Computed values

When monoclinic MnRb2Sc2Se6 (C2/m, monoclinic) is calculated with r2SCAN+rVV10, the electron effective mass is 2.00 m_e.